First-principles data

## AgPd₂F₅ in No. 12
r2SCAN meta-GGA results
unit-cell volume: 457.9 Å³
number of formula units Z: 4
volume per atom: 14.31 Å³

## GdCuMnGe₂ in No. 119
HSE06 hybrid DFT results
unit-cell volume: 181.7 Å³
number of atoms in the cell: 10

## FeCo₄Al₅ in No. 123
DFT (PBEsol) results
unit-cell volume (Z = 1): 112.8 Å³

## LaRu2B2 in Fddd
PET-OMAD-S (machine-learned potential) results
unit-cell volume (40 atoms): 591.6 Å³